DFT results

HLE17 run on F6Rb3Rh (P-1), neutral Rb_i, 30-atom cell finished: total spin magnetic moment of the cell = 1.02 μ_B, maximum spin magnetic moment on a single atom = 0.870 μ_B
DFT (r2SCAN) run on alpha-P3N5 (C2/c), Si substituting for N (site 3 of 3), 1 in 30 finished: total spin magnetic moment of the cell = 1 μ_B, maximum spin magnetic moment on a single atom = 0.274 μ_B
DFT-PBEsol run on HP2-silicon(IV) sulfide (P2_1/c), Fe_Si (site 2 of 3), 1 in 12 finished: total spin magnetic moment of the cell = 2 μ_B, maximum spin magnetic moment on a single atom = 1.475 μ_B
DFT (LDA) run on InN3Sc2 (Pmmm), neutral N_i, 24-atom cell (remark: doubtful: the moment doesn't fit the electron count, so bands are partly filled on this k-mesh) finished: total spin magnetic moment of the cell = 0.634 μ_B, maximum spin magnetic moment on a single atom = 0.130 μ_B
SCAN run on B-divanadium pentoxide, C_O (site 1 of 3), 10% C finished: total spin magnetic moment of the cell = 2 μ_B, maximum spin magnetic moment on a single atom = 0.670 μ_B
DFT-PBEsol run on spinel Cu2GeO4, In_Cu, 1 in 8 (remark: doubtful: it relaxed to a cell whose proportions differ from the given one's by over 8%) finished: total spin magnetic moment of the cell = 0.664 μ_B, maximum spin magnetic moment on a single atom = 0.573 μ_B
BEEF-vdW run on CuGaMn (P6_3/mmc), Fe_Cu, 1 in 12 (remark: doubtful) finished: total spin magnetic moment of the cell = 35.59 μ_B
DFT (r2SCAN) run on Al4As3Ga4P5 (Pmm2), neutral P_Ga (site 2 of 4), 32-atom cell (remark: doubtful) finished: total spin magnetic moment of the cell = 0.220 μ_B, maximum spin magnetic moment on a single atom = 0.028 μ_B